Computed values

crystal & symmetry & theory & result \\
\hline
Pt$_2$YLa & Amm2, orthorhombic & r2SCAN meta-GGA & G 30.2 GPa; E-modulus 82.2 GPa; negative ratio of transverse to axial strain 0.36; ρ$_{calc}$ 10.8 g/cm^3; incompressibility K 98.4 GPa; elastic anisotropy index Aᵁ 0.49 \\
AlCdCuS$_3$ & Cm, monoclinic & r2SCAN meta-GGA & G 28 GPa; E-modulus 74 GPa \\
Al$_2$Ag$_2$Sc$_3$ & Cmmm, orthorhombic & r2SCAN meta-GGA & G 38.6 GPa; E-modulus 99.9 GPa; negative ratio of transverse to axial strain 0.29; ρ$_{calc}$ 4.96 g/cm^3; incompressibility K 80.0 GPa; elastic anisotropy index Aᵁ 1.0 \\
BiYS$_3$ & P2$_1$/m, monoclinic & r2SCAN+rVV10 & G 18.9 GPa; E-modulus 48.2 GPa; negative ratio of transverse to axial strain 0.27; ρ$_{calc}$ 5.07 g/cm^3; incompressibility K 28.4 GPa; elastic anisotropy index Aᵁ 2.1 \\
Cu$_3$Ba$_2$O$_4$Cl$_2$ & I4/mmm, tetragonal & r2SCAN meta-GGA & G 26.4 GPa; E-modulus 68.7 GPa; negative ratio of transverse to axial strain 0.30; ρ$_{calc}$ 4.66 g/cm^3; incompressibility K 38.7 GPa; elastic anisotropy index Aᵁ 3.0 \\
Gd$_2$BaO$_4$ & Pnma, orthorhombic & r2SCAN meta-GGA & G 57.4 GPa; E-modulus 148 GPa; negative ratio of transverse to axial strain 0.29; ρ$_{calc}$ 7.58 g/cm^3; incompressibility K 115 GPa; elastic anisotropy index Aᵁ 0.12 \\
Mg$_2$LaGe$_2$ & P4/mmm, tetragonal & r2SCAN meta-GGA & G 48.5 GPa; E-modulus 117 GPa; negative ratio of transverse to axial strain 0.20; ρ$_{calc}$ 4.92 g/cm^3; incompressibility K 65.6 GPa; elastic anisotropy index Aᵁ 0.22 \\
PdNb$_2$Ti & P4mm, tetragonal & r2SCAN meta-GGA & G 52.3 GPa; E-modulus 142 GPa; negative ratio of transverse to axial strain 0.36; ρ$_{calc}$ 8.37 g/cm^3; incompressibility K 168 GPa; elastic anisotropy index Aᵁ 0.15 \\
Mo$_2$ZrO$_8$ & C2/c, monoclinic & r2SCAN+rVV10 & G 48 GPa; E-modulus 125 GPa \\
NbSrO$_3$ & P2$_1$/c, monoclinic & r2SCAN meta-GGA & G 59 GPa; E-modulus 149 GPa \\
Ir$_3$RuY$_2$P$_4$ & P$\bar{4}$m2, tetragonal & r2SCAN meta-GGA & G 79.9 GPa; E-modulus 211 GPa; negative ratio of transverse to axial strain 0.32; ρ$_{calc}$ 10.2 g/cm^3; incompressibility K 198 GPa; elastic anisotropy index Aᵁ 0.18 \\
Zr$_3$Sc$_2$Ge$_4$ & P2$_1$/c, monoclinic & r2SCAN meta-GGA & G 62 GPa; E-modulus 158 GPa \\